Ru-Cu-Al compound Ru2CuAl (space group P4/mmm); r2SCAN meta-GGA; volume of the conventional unit cell 51.61 Å³; number of formula units Z 1; volume per atom 12.90 Å³
potassium hexafluorobismuthate (KBiF6) (space group Ia-3); r²SCAN+rVV10; unit cell volume (64 atoms) 1052 Å³
wurtzite boron nitride; DFT-LDA; volume of the conventional unit cell 23.07 Å³; number of atoms in the cell 4; volume per atom 5.768 Å³
manganese iron cobalt germanide Mn9Fe3Co2Ge2 (space group Pm); r2SCAN meta-GGA (remark: doubtful); unit cell volume 195.6 Å³; number of atoms in the cell 16
CaSiGe (space group R3m); PET-OMat-S (machine-learned potential); cell volume V (hexagonal axes) 211.4 Å³; number of formula units Z 3
GeSi2 (space group I-4m2); PET-OMat-S (machine-learned potential); volume of the conventional unit cell 256.7 Å³; number of atoms in the cell 12
Hf2S2TeSe (space group P3m1); PBE+D3(BJ); volume of the conventional unit cell 574.5 Å³; number of formula units Z 4
barium germanide Ba3Ge5 (space group Cmcm); r2SCAN meta-GGA; conventional cell volume (32 atoms) 935.0 Å³
rubidium magnesium tin oxide Rb2MgSnO4 (space group Pnnm); r²SCAN+rVV10; volume of the conventional unit cell (Z = 2) 227.7 Å³; volume per atom 14.23 Å³
Ga2NP (space group Pmn21); MACE-MPA-0+D3(BJ) (machine-learned potential); cell volume 122.6 Å³; number of atoms in the cell 8
Y-Mg-Au compound YMgAu4 (space group C2/m); r2SCAN meta-GGA; volume of the unit cell (12 atoms) 232.7 Å³; volume per atom 19.39 Å³
sodium zinc tin chloride Na2ZnSnCl6 (space group R3); WC; unit cell volume (hexagonal axes, 30 atoms) 730.8 Å³
montroydite (mercuric oxide) (space group Pnma); PBEsol+D3(BJ) (remark: doubtful: it relaxed to a cell whose proportions differ from the given one's by over 8%); cell volume (Z = 4) 114.7 Å³; volume per atom 14.34 Å³
Ru5InAl4 (space group P4/mmm); PET-OMAD-S (machine-learned potential); conventional cell volume 137.7 Å³; number of atoms in the cell 10; volume per atom 13.77 Å³
indium gallium arsenide InGaAs2 (space group P3m1); revPBE+D3(BJ); unit-cell volume 101.5 Å³; number of formula units Z 1
Nb-V-Mo compound Nb5VMo2 (space group C2); PET-OMat-S (machine-learned potential); volume of the conventional unit cell (16 atoms) 272.8 Å³
In2AlGaP4 (space group P3m1); DFT (PBEsol); unit-cell volume 182.0 Å³; number of formula units Z 1
Sc2SnP (space group Cmcm); HISS; cell volume V (16 atoms) 339.7 Å³
Ag2SiSe3 (space group Cmc21); PET-OMAD-S (machine-learned potential); unit-cell volume 573.8 Å³; number of atoms in the cell 24
lithium nickel silicide LiNi4Si (space group Cmmm); r2SCAN meta-GGA; unit cell volume (Z = 2) 123.5 Å³
Pb2Si4C3Ge3 (space group Cm); r2SCAN meta-GGA; cell volume V (24 atoms) 449.8 Å³
zinc germanide Zn3Ge (space group Immm); PET-MAD-S 1.6 (machine-learned potential); volume of the conventional unit cell (Z = 2) 129.5 Å³; volume per atom 16.19 Å³
barium strontium zirconium oxide BaSrZr2O6 (space group P4/mmm); SevenNet-0 (machine-learned potential); conventional cell volume 150.9 Å³; number of formula units Z 1
Hf-Ni-Ga compound Hf2NiGa8 (space group P4/mmm); r2SCAN meta-GGA; volume of the conventional unit cell 178.2 Å³; number of formula units Z 1